Calculated properties

Task: estimate the DFT-r2SCAN result for glaserite-type Na₂BaMg(PO₄)₂ (P3̄m1, #164).
Answer: total magnetic moment per formula unit 0.00 μB

Task: estimate the DFT-r2SCAN result for strontium palladium cadmium arsenide (Sr₃Pd₃CdAs₄) (Pmmm, #47).
Answer: total magnetic moment per formula unit 0.00 μB

Task: estimate the r2SCAN+U+rVV10 result for lanthanum cobalt hafnium oxide (La₂CoHfO₆) (P2₁/c, #14).
Answer: total magnetic moment per formula unit 0.00 μB

Task: estimate the DFT-HSE06 result for iron gallium telluride (Fe₂Ga₂Te₅) (P3̄m1, #164) (remark: not the ground state).
Answer: total magnetic moment per formula unit 7.99 μB

Q: What does rev-vdW-DF2 give for barium niobium oxide (BaNb₂O₆) (P3̄1m, #162)?
A: The total magnetic moment per formula unit is 0.00 μB.

Q: What does DFT-r2SCAN give for rubidium manganese sulfide (RbMnS₂) (C2/c, #15)?
A: The total magnetic moment per formula unit is 0.00 μB.

Q: What does DFT-r2SCAN give for intermetallic NiRhBe₂ (Fm3̄m, #225)?
A: The total magnetic moment per formula unit is 0.00 μB.

Task: estimate the DFT-r2SCAN result for Li8RhO6 (R-3).
Answer: total magnetic moment per formula unit 0.00 μB

Q: What does r2SCAN+U give for Li4Ni2Cr3O9 (C2)?
A: The total magnetic moment per formula unit is 12.00 μB.

Q: What does DFT-PBEsol give for Co3Pt2Ni4 (C2/m)?
A: The total magnetic moment per formula unit is 8.69 μB.

Task: estimate the DFT-HSE06 result for Zn₃Sb₂O₃F₆ (I4̄3m, #217).
Answer: total magnetic moment per formula unit 0.00 μB

Task: estimate the DFT-HSE06 result for copper indium aluminum selenide (Cu₂InAlSe₄) (I4̄, #82).
Answer: total magnetic moment per formula unit 0.00 μB